First-principles data

When Ti$_{26}$Pd$_{27}$Sn$_{25}$ in No. 146 is calculated with DFT-r2SCAN, the volume of the unit cell (hexagonal axes) is 4572 Å³ and the number of atoms in the cell is 234.
When KNa$_2$Pb$_2$Cl$_8$ in No. 2 is calculated with PET-MAD-S 1.6 (machine-learned potential), the volume of the unit cell is 399.3 Å³ and the number of atoms in the cell is 13.
When chalcopyrite MgSnP$_2$ is calculated with DFT-PBEsol, the volume of the unit cell is 397.2 Å³ and the number of formula units Z is 4.
When rock-salt cadmium telluride is calculated with PET-OMAD-S (machine-learned potential), the volume of the unit cell is 215.3 Å³ and the number of atoms in the cell is 8.
When Zr$_3$Mn$_2$Ni$_4$ in No. 2 is calculated with DFT-r2SCAN, the volume of the unit cell (Z = 2) is 264.1 Å³.
We ran WC on GaAl$_2$NP$_2$ in No. 156 and found that its volume of the unit cell is 102.8 Å³ and its number of atoms in the cell is 6.
We ran DFT-r2SCAN on Cu$_3$In in No. 194 and found that its volume of the unit cell (8 atoms) is 110.6 Å³.
When Al$_2$GaPSb$_2$ in No. 119 is calculated with PET-MAD-S 1.6 (machine-learned potential), the volume of the unit cell (Z = 2) is 312.3 Å³.
We ran DFT-HSE06 on CaB2C2 in Pnnm and found that its volume of the unit cell (Z = 2) is 109.8 Å³.
When chalcopyrite AGSe in No. 122 is calculated with DFT-PBE, the volume of the unit cell (16 atoms) is 413.5 Å³ and the volume per atom is 25.85 Å³.
When Au$_2$MgZnAs$_2$ in No. 115 is calculated with DFT-HSE06, the volume of the unit cell is 120.0 Å³, the number of formula units Z is 1 and the volume per atom is 19.99 Å³.
When KNbO3 in Amm2 is calculated with PET-MAD-S 1.6 (machine-learned potential), the volume of the unit cell (Z = 2) is 131.1 Å³.